Calculated properties

Calculations on Ba(AsF₃)(AsF₆)₂ (P2₁2₁2₁) with r²SCAN + SOC yield a VB spin splitting of 0.00 meV and a conduction band spin-splitting energy of 0.00 meV.
Calculations on LiPO3 (P21/c) with r²SCAN + SOC yield a VB spin splitting of 0.00 meV, a coefficient α of the SOC-induced valence-band spin splitting of 0.00 eV Å, a conduction band spin-splitting energy of 0.00 meV and a linear spin-splitting coefficient of the conduction band of 0.00 eV Å.
With r²SCAN + SOC, we obtain for Y₇Cu₃Te₁₂ (P1) a VB spin splitting of 0.00 meV, a coefficient α of the SOC-induced valence-band spin splitting of 0.14 eV Å and a conduction band spin-splitting energy of 0.00 meV.
With r²SCAN + SOC, we obtain for K₂PbSeS (P2₁/m) a VB spin splitting of 0.00 meV, a coefficient α of the SOC-induced valence-band spin splitting of 0.00 eV Å, a conduction band spin-splitting energy of 0.00 meV and a linear spin-splitting coefficient of the conduction band of 0.00 eV Å.
Calculations on Zr2ON2 (Cc) with r²SCAN + SOC yield a VB spin splitting of 7 meV and a conduction band spin-splitting energy of 14 meV.
With r²SCAN + SOC, we obtain for Na3PaI2Cl6 (C2/m) a VB spin splitting of 0.00 meV, a coefficient α of the SOC-induced valence-band spin splitting of 0.00 eV Å, a conduction band spin-splitting energy of 0.00 meV and a linear spin-splitting coefficient of the conduction band of 0.00 eV Å.
With r²SCAN + SOC, we obtain for NaCuBr₄ (P2₁/c) a VB spin splitting of 0.00 meV, a coefficient α of the SOC-induced valence-band spin splitting of 0.00 eV Å, a conduction band spin-splitting energy of 0.00 meV and a linear spin-splitting coefficient of the conduction band of 0.00 eV Å.
Calculations on monoclinic AlNbO4 (C2/m) with r²SCAN + SOC yield a VB spin splitting of 0.00 meV, a coefficient α of the SOC-induced valence-band spin splitting of 0.00 eV Å, a conduction band spin-splitting energy of 0.00 meV and a linear spin-splitting coefficient of the conduction band of 0.00 eV Å.